First-principles data

DFT (r2SCAN) gives SrCaPb (Pnma) a root-mean-square displacement of Sr along one axis at 298 K of 0.126 angstrom, a root-mean-square displacement of Ca along one axis at 298 K of 0.117 angstrom and a root-mean-square displacement of Pb along one axis at 298 K of 0.111 angstrom. DFT (r2SCAN) gives ScMnFeGe2 (I-4m2) a shear elastic modulus of 53.1 GPa, a Young modulus of 135 GPa, a Poisson's ratio of 0.27, a volumetric mass density of 6.36 g/cm^3, a bulk modulus of 95.2 GPa and an AU of 0.72. r2SCAN with HSE06 band edges predicts that Ti on La's site in La2TiO5 (Pnma) (site 4c at 0.1 0.25 0.22) has a (+1/0) defect level above the top of the valence band of 3.72 eV, a (+1/0) defect level below the bottom of the conduction band of 1.41 eV, a (0/-1) defect level above the top of the valence band of 4.52 eV and a (0/-1) defect level below the bottom of the conduction band of 0.60 eV. r2SCAN+rVV10 with HSE06 band edges gives Al on Si's site in SiSe2 (P21/c) (site 4e at 0.16 0.15 0.28, in the growth that favours it most) (remark: further charges may be stable) an E_form at the VBM (q = +1) of 1.34 eV, an E_form at the VBM (q = 0) of 0.69 eV and an E_form at the VBM (q = -1) of 1.53 eV. r2SCAN with HSE06 band edges gives Pt_i in Na2PtSe2 (Cmc2_1) (at the chemical potential limit most favorable to the defect) (remark: further charges may be stable) a defect formation enthalpy with the Fermi energy at midgap of 1.48 eV. r2SCAN+rVV10 with HSE06 band edges predicts that Cd_i in MgCd2Te3 (Cc) (remark: further charges may be stable) has a (+2/+1) defect level below the bottom of the conduction band of 0.60 eV, a (+1/0) defect level above the top of the valence band of 1.72 eV and a (+1/0) defect level below the bottom of the conduction band of 0.43 eV. DFT (r2SCAN) gives La2IrGa3 (Cm) an atomic volume of 22.5 Å3/atom. DFT (r2SCAN) predicts that Co3NiSi8 (Pm-3m) has a free-carrier plasma frequency of 5.9 eV, a ⟨v_F²⟩^(1/2) of 0.84 ×10⁶ m/s, a density of states at the Fermi level for both spins of 0.24 per eV per atom, an electron–phonon transport coupling constant λtr of 0.29, an energy below which phonons contribute 50% of the transport coupling constant λtr of 35 meV and a median phonon energy weighted by contribution to the resistivity at 77 K of 19 meV.